Simulation summary

r2SCAN+U run on Na2NiF5 (No. 71) finished: volume of the unit cell (Z = 2) = 199.5 Å³
r2SCAN run on Mo5Fe (No. 65) finished: cell volume (12 atoms) = 181.2 Å³
r2SCAN run on NbGaGe (No. 63) finished: volume of the unit cell = 195.5 Å³, number of formula units Z = 4, volume per atom = 16.29 Å³
r2SCAN+rVV10 run on BaTlSCl (No. 160) finished: conventional cell volume (hexagonal axes, 12 atoms) = 399.6 Å³
r2SCAN+rVV10 run on RbCdAs (No. 194) finished: cell volume (6 atoms) = 188.7 Å³
revTPSS run on hexagonal nickel monoantimonide finished: cell volume (4 atoms) = 68.32 Å³, volume per atom = 17.08 Å³
PET-OMAD-S (machine-learned potential) run on Mo2Zn2C (P63/mmc) finished: cell volume (10 atoms) = 140.0 Å³
r2SCAN run on LaPdAuIn2 (No. 129) finished: unit-cell volume = 235.8 Å³, number of atoms in the cell = 10
PBEsol run on Sr2AuSn (Amm2) finished: unit cell volume (Z = 2) = 252.6 Å³, volume per atom = 31.57 Å³
MACE-MPA-0 (machine-learned potential) run on VCu2 (No. 191) finished: cell volume = 37.15 Å³, number of atoms in the cell = 3, volume per atom = 12.38 Å³
PET-OMat-S (machine-learned potential) run on Ag2CuSn (No. 31) finished: conventional cell volume (Z = 2) = 142.6 Å³, volume per atom = 17.83 Å³
GFN1-xTB (tight binding) run on zincblende vanadium(III) nitride (No. 216) finished: conventional cell volume = 76.13 Å³, number of formula units Z = 4, volume per atom = 9.517 Å³